With r2SCAN meta-GGA, we obtain for NdScGe in I4/mmm, no. 139 (remark: 4f moments left out) a site magnetic moment (max.) of 0.25 μ_B, a magnetization of 0.16 T, a magnitude of the spin polarization at the Fermi level of 50 % and a ferromagnetic stabilization energy relative to the lowest competing magnetic order of 15 meV per magnetic atom.
Calculations on Fe5Ga3Ge2 in Cmcm, no. 63 with r2SCAN meta-GGA yield a site magnetic moment (max.) of 2.51 μ_B, a magnetization of 0.00 T, a magnitude of the spin polarization at the Fermi level of 0.00 % and a ferromagnetic stabilization energy relative to the lowest competing magnetic order of -13 meV per magnetic atom.
With r2SCAN meta-GGA, we obtain for Sr2OsO3 in Immm a site magnetic moment (max.) of 0.64 μ_B, a magnetization of 0.00 T, a magnitude of the spin polarization at the Fermi level of 0.00 % and a ferromagnetic stabilization energy relative to the lowest competing magnetic order of -92 meV per magnetic atom.
Calculations on Y4PtAl3 in Pmm2, no. 25 with r2SCAN meta-GGA (remark: the magnetic order is undecided) yield a site magnetic moment (max.) of 0.07 μ_B, a magnetization of 0.02 T and a magnitude of the spin polarization at the Fermi level of 3 %.
Calculations on KFe2Ge4O11(OH) in P-1, no. 2 with r2SCAN+U yield a site magnetic moment (max.) of 3.97 μ_B, a magnetization of 0.00 T and a ferromagnetic stabilization energy relative to the lowest competing magnetic order of -14.7 meV per magnetic atom.
Calculations on MnPo in F-43m, no. 216 with r2SCAN+rVV10 yield a site magnetic moment (max.) of 4.40 μ_B, a magnetization of 0.00 T and a ferromagnetic stabilization energy relative to the lowest competing magnetic order of -80 meV per magnetic atom.
With r2SCAN+rVV10, we obtain for nickel(II) sulfide (NiS) in Fm-3m, no. 225 a site magnetic moment (max.) of 1.22 μ_B, a magnetization of 0.00 T and a magnitude of the spin polarization at the Fermi level of 0.00 %. Experimentally, NiS (NiAs type, P63/mmc) has an ordered moment of 1.7 μB (for Ni, low-temperature phase, approximate).
Calculations on Ni3Cr4O9 in C2/c, no. 15 with r2SCAN meta-GGA yield a site magnetic moment (max.) of 2.38 μ_B, a magnetization of 0.00 T and a ferromagnetic stabilization energy relative to the lowest competing magnetic order of -47 meV per magnetic atom.